First-principles data

Formula  Symmetry  System  Functional  Result
alpha-aluminum oxide  R-3c, #167  complex of an Y-on-Al substitution and a Cl-on-O substitution  DFT-HSE06  total magnetisation (charge state +2) 1 μ_B; total magnetisation (charge state +1) 0 μ_B
chalcopyrite silver aluminium selenide  I-42d, #122  under uniaxial strain of +1% in the [001] direction  WC  energy difference ΔE with respect to the unstrained lattice 0.219 meV/atom; uniaxial stress (+ tensile, − compressive) 0.300 GPa
Ta2TiCo9  P-3m1, #164  +3% equibiaxial strain in (0001), other strain components zero  EAM (force field)  lowest ω_opt(Γ) (< 0 if imaginary) 84.48 cm-1
SrRh3Ge2  P6/mmm, #191  -  DFT-r2SCAN  rigidity modulus 78.9 GPa; modulus of elasticity in tension 200 GPa; Poisson's ratio ν 0.27; crystal density 8.52 g/cm^3; bulk modulus (K) 142 GPa; universal anisotropy index A^U 0.09